MnSe(100) on top of GdTaO₄(001) / r2SCAN+rVV10 / work of separation 1.25 J/m2 / minimum interfacial distance 2.08 Å / interface dipole 0.167 eV
IrZn4 [C2/c] / DFT (r2SCAN) / elastic stiffness C44 37.6 GPa / elastic stiffness C55 49.4 GPa / elastic stiffness C66 57.9 GPa / elastic stiffness C15 -18.0 GPa / elastic stiffness C25 -3.1 GPa / elastic stiffness C35 0.6 GPa
Rb₂SiGeH₆ [No. 6] / DFT (LDA) / longitudinal wave velocity of the polycrystalline aggregate 3.141 km/s / polycrystalline transverse sound velocity 1.745 km/s / Debye temperature Θ_D from the average sound velocity 228.7 K
Sr2CoO4 [P1] / r2SCAN+U / energy above hull (E_hull) 3 meV per atom / theoretical density 5.40 g/cc
intermetallic Ca₂Pd₂Sn [No. 43] / DFT (r2SCAN) / ΔH_f -0.81 eV atom⁻¹
intermetallic WMo₂CoRu [No. 42] / SevenNet-l3i5 (machine-learned potential) / highest Gamma-point phonon wavenumber of the calculated cell 216.4 1/cm
intermetallic SmAgPb [No. 186] / DFT (r2SCAN) / PDOS(E_F) of samarium 5d orbitals per eV per atom of Sm 0.26 / PDOS(E_F) of silver 4d orbitals per eV per atom of Ag 0.021 / PDOS(E_F) of lead 6s orbitals per eV per atom of Pb 0.003 / PDOS(E_F) of lead 6p orbitals per eV per atom of Pb 0.075
YTiN₂ (yttrium titanium nitride) [No. 166] / DFT (r2SCAN) / λ at the reflectance dip 600 nm / dip reflectivity R_dip 15 %
Li₅B₃C₁₁F₂ [No. 143] / GW (G₀W₀@r2SCAN) / calculated bandgap 0.98 eV
Hf₅TaC₄ (hafnium tantalum carbide) [No. 12] / DFT (r2SCAN) / elastic stiffness C44 15.5 GPa / elastic stiffness C55 105 GPa / elastic stiffness C66 132 GPa / elastic stiffness C15 1.3 GPa / elastic stiffness C25 3.5 GPa / elastic stiffness C35 -1.8 GPa
Ti3ZnO [Cmcm] / DFT (r2SCAN) / ΔH_f -1.30 eV atom⁻¹
Sr2AgAuAs2 [P-6m2] / r2SCAN+rVV10 / elastic shear modulus 37.4 GPa / tensile modulus 93.6 GPa / Poisson's coefficient ν 0.25 / theoretical density 7.15 g/cc / bulk modulus B 58.1 GPa / Ranganathan–Ostoja-Starzewski anisotropy index 0.39